Simulation summary

HSE06 gives Sc2AlMoO6 (space group R3) a calculated band gap of 3.13 eV. HSE06 gives NaTaSeS (space group P6_3mc, No. 186) a calculated band gap of 0.96 eV. HSE06 gives C14H18Cl2N2S2 (space group P21/c) a calculated band gap of 3.19 eV. HSE06 predicts that YLu (space group P-6m2, No. 187) (1/1 SL) has a calculated band gap of 0.00 eV. HISS predicts that Ga6PAs4Sb (space group P3m1) has a calculated band gap of 0.74 eV. HSE06+D3(BJ) gives Zr3Se2 (space group I4/mmm, No. 139) (at 1.5 gigapascals) a calculated band gap of 0.00 eV. HSE06+D3(BJ) predicts that WSCl4 (tungsten sulfide tetrachloride) (space group P-1, No. 2) (at 1 gigapascals) has a calculated band gap of 2.67 eV. HSE06 gives C12H15N5O8 (space group P-1, No. 2) a calculated band gap of 3.91 eV. QSGW gives La2ScAlO6 (space group R-3) a calculated band gap of 7.26 eV. PBEsol+DMFT gives SrCaFe2O4 (space group I4/mmm, No. 139) a calculated band gap of 0.89 eV. HSE06 predicts that NbMoS4 (space group P-6m2, No. 187) has a calculated band gap of 0.00 eV. r²SCAN gives ZrCo5 (space group P6/mmm, No. 191) a calculated band gap of 0.00 eV. rev-vdW-DF2 predicts that W3CrO12 (space group Cm, No. 8) (+1% (001) biaxial strain) has a calculated band gap of 1.30 eV. HSE06 gives Rb3LiMn2Cl8 (space group P-3m1, No. 164) a calculated band gap of 5.36 eV. HSE06 gives Cs2Ge2S5 (space group C2/c) a calculated band gap of 3.68 eV. HSE12s gives NaLuSe2 (space group R-3m, No. 166) a calculated band gap of 2.82 eV.